{"compound": "Pb3Bi2Te2Se4", "space_group": "R-3m", "method": "r2SCAN+rVV10", "energy above the convex hull [meV atom⁻¹]": 0.0, "E_coh [eV atom⁻¹]": 3.27, "density [g/cm^3]": 7.89, "ΔE_f with SOC [eV atom⁻¹]": -0.426}
{"compound": "Sr2HfZrO6", "space_group": "P4/m", "method": "PBEsol", "hole eff. mass (directional harmonic avg.) [m0]": 1.217, "polycrystalline shear modulus in the Voigt-Reuss-Hill approximation [GPa]": 99.56, "E_Hill [GPa]": 247.3, "maximum phonon frequency at Γ (simulation cell) [cm^-1]": 779.9, "median optical excitation energy [eV]": 8.224, "ν_VRH": 0.242}
{"compound": "C28H18Br4CoF2N2O2", "space_group": "C2", "method": "r2SCAN+rVV10", "shortest H–C bond length [Å]": 1.08, "shortest C–O bond length [Å]": 1.29, "shortest N–C bond length [Å]": 1.29, "shortest C–F bond length [Å]": 1.35, "shortest C–C bond length [Å]": 1.37, "shortest C–Br bond length [Å]": 1.90}
{"compound": "IrF3", "space_group": "R-3c", "system": "Tm on Ir's site, in the growth that favours it most", "method": "r2SCAN with HSE06 band edges", "energy of formation for net charge 0 with the electron chemical potential at the VBM [eV]": 0.81}
{"compound": "PbBOF₃", "space_group": "P2₁/c, no. 14", "method": "r2SCAN+rVV10", "energy above the convex hull [meV atom⁻¹]": 0.0, "E_coh [eV atom⁻¹]": 5.24, "density [g/cm^3]": 6.91, "ΔE_f with SOC [eV atom⁻¹]": -2.695}
{"compound": "Ba₃Sc₂Cr₂As₂O₅", "space_group": "I4/mmm, no. 139", "method": "r2SCAN", "calculated energy gap [eV]": 0.00}
{"compound": "Zr₂Mo₃Ir", "space_group": "P6₃/mmc, no. 194", "method": "r2SCAN", "CIE 1976 lightness": 81, "colour parameter a*": 2, "colour coordinate b*": 0.00, "chroma C*": 2}
{"compound": "Na₄Tl₃AgO₈", "space_group": "C2/m, no. 12", "method": "r2SCAN", "mean atoms-in-molecules (AIM) basin volume for Na [Å³]": 8.2, "mean atoms-in-molecules (AIM) basin volume for Tl [Å³]": 16.0, "mean atoms-in-molecules (AIM) basin volume for Ag [Å³]": 14.3, "mean atoms-in-molecules (AIM) basin volume for O [Å³]": 14.8}
{"compound": "Ca₂In₂Bi₃", "space_group": "C2/m, no. 12", "method": "r2SCAN+rVV10", "V_zz(Ca) [×10²¹ V/m²]": 1.39, "electric field gradient asymmetry η at the calcium nucleus": 0.10, "magnitude of e²qQ/h at the Ca site [MHz]": 1.38, "highest ν_NQR(Ca) [MHz]": 0.295}
{"compound": "SrAuZn₃", "space_group": "I4mm, no. 107", "method": "r2SCAN", "bulk resistivity times mean free path along the axis where the product is largest [×10⁻¹⁶ Ω m²]": 20.0}
{"compound": "Ir", "space_group": "R-3m", "method": "HSE06", "density of states within about 0.2 eV of the Fermi energy [states/eV per atom]": 0.744, "average band velocity magnitude at E_F [10⁵ m/s]": 7.102}
{"compound": "PdGeTe", "space_group": "F4̄3m, no. 216", "method": "PBEsol", "frequency of the lowest Γ-point optical mode (negative values denote imaginary frequencies) [cm^-1]": 121.5, "conduction-electron mean free path at room temperature [nm]": 21.20}
{"compound": "KLi₂AsSe₄", "space_group": "I4̄2m, no. 121", "system": "barium atom occupying a potassium lattice site (Ba(K))", "method": "HSE06", "remark": "further charges may be stable", "E(+1/0) - E_VBM [eV]": 1.67, "E_CBM - E(+1/0) [eV]": 0.12}
{"compound": "CuPd(110) in contact with Mo-terminated Mo₂B(001)", "method": "r2SCAN+rVV10", "interfacial work of separation [J/m²]": 4.49, "work of adhesion W_ad (at most 2γ_metal) [J/m²]": 3.90, "wetting angle [deg]": 0, "film–substrate separation [Å]": 2.23}
{"compound": "TiRuP", "space_group": "P31m, no. 157", "system": "arsenic atom occupying a phosphorus lattice site (As(P)) (next to 6 Ru and 3 Ti), 1 out of 9", "method": "rev-vdW-DF2", "density of states within about 0.4 eV of the Fermi energy [states/eV per atom]": 0.674}
{"compound": "MgSc₂O₄", "space_group": "Fd3̄m, no. 227", "method": "AFQMC on cohesion (with the RPA's size correction)", "AFQMC atomization energy per atom [eV atom⁻¹]": 6.54, "proportion of the cohesion energy arising from correlation effects [%]": 30}